DFT results

PET-OMat-S (machine-learned potential) predicts that Zr3PtRh2Zn3 [P-62m] has a lowest optical phonon frequency at Γ (imaginary shown as negative) of 88.52 cm⁻¹.